r²SCAN gives hexagonal NbB2 (-0.8% biaxial strain in the (10-10) plane) a lattice constant c of 3.295 Å, a crystal density of 6.949 g/cm3, a mean distance to the closest neighbouring atom of 1.997 Å, a shortest Nb–neighbor distance in the first coordination shell of 2.428 Å, a longest Nb bond length in the first coordination shell of 2.439 Å and a strain perpendicular to the (10-10) plane of 0.421 %. Experiment gives unstrained NbB2 (C32, P6/mmm) a = 3.1, c = 3.31 Å. Experiment gives unstrained NbB2 (P6/mmm) a density of 6.9 g/cm³.